Calculated properties

compound	space group	method	remark	result
Pd₃PtSe₄S₄	P1̄	DFT (PBEsol)	-	unit-cell volume (Z = 1) 242.4 Å³; volume per atom 20.20 Å³
ordered RuSn₀.₀₆₂₅Si₀.₉₃₇₅	Fm3̄m	r2SCAN meta-GGA	-	volume of the unit cell (128 atoms) 1619 Å³; volume per atom 12.65 Å³
Cd₂MgS₂Se	Imm2	DFT (PBEsol)	-	unit cell volume (Z = 2) 301.6 Å³
B1 lanthanum antimonide	-	r2SCAN+rVV10	-	cell volume V 278.7 Å³; number of formula units Z 4
Ga₂SiO₅	P2₁/m	HSE06 hybrid DFT	-	cell volume 191.2 Å³; number of formula units Z 2
CuCdGaS₃	Cm	HSE06+D3	-	cell volume V (Z = 2) 241.6 Å³; volume per atom 20.13 Å³
Zn₅MnPt₆	Immm	DFT (PBEsol)	not the ground state	unit cell volume 336.0 Å³; number of atoms in the cell 24
thallium carbodiimide (Tl₂CN₂)	P1̄	r2SCAN+rVV10	-	unit-cell volume (Z = 3) 294.3 Å³
AcCoO₃	Pm3̄m	r2SCAN+U	-	cell volume V (5 atoms) 60.40 Å³
La₃Al₁₅Zr₅O₃₇	Cc	r2SCAN+D3(BJ)	doubtful: the cell isn't fully relaxed	unit cell volume 2634 Å³; number of formula units Z 4
xenon (Xe)	P6₃/mmc	r2SCAN+D3(BJ)-ATM+SOC	-	conventional cell volume (2 atoms) 123.2 Å³
wurtzite cadmium sulfide	-	PET-OMat-S+D3(BJ) (machine-learned potential)	-	unit cell volume 100.9 Å³; number of atoms in the cell 4; volume per atom 25.22 Å³
rubidium hexafluorozirconate (Rb₂ZrF₆)	P3̄m1	r2SCAN meta-GGA	-	unit cell volume 155.0 Å³; number of atoms in the cell 9
Ti2Ni2InSb	I-42d	r2SCAN+rVV10	-	cell volume V 407.6 Å³; number of formula units Z 4
Ti2PdAg	Fm-3m	r2SCAN meta-GGA	-	cell volume V 266.3 Å³; number of atoms in the cell 16
tetragonal zircon bismuth vanadate	I4₁/amd	HSE06 hybrid DFT	-	cell volume V (Z = 4) 342.5 Å³; volume per atom 14.27 Å³
Ba₂Mg₂CoF₁₀	C2/m	PBE+U	-	unit cell volume (60 atoms) 834.6 Å³
TiVB₆	Cm	HSE06 hybrid DFT	-	volume of the conventional unit cell 127.2 Å³; number of atoms in the cell 16
BaNiZn	P4/nmm	r2SCAN+rVV10	-	volume of the conventional unit cell 156.7 Å³; number of formula units Z 2
Sc₂CoAl₈	P4/mmm	MACE-MPA-0 (machine-learned potential)	-	unit cell volume 182.0 Å³; number of atoms in the cell 11
CaZnPN	P4/nmm	MACE-MPA-0 (machine-learned potential)	-	unit-cell volume (8 atoms) 122.9 Å³; volume per atom 15.36 Å³
ordered Hf₀.₅Zr₀.₅O₂	P2₁/c	DFT (PBEsol)	-	unit-cell volume (12 atoms) 151.1 Å³
cubic germanium selenide	-	DFT-LDA	-	unit cell volume 167.2 Å³; number of atoms in the cell 8; volume per atom 20.90 Å³
KGdYCl₄	P1	r2SCAN meta-GGA	-	unit cell volume 746.8 Å³; number of formula units Z 4; volume per atom 26.67 Å³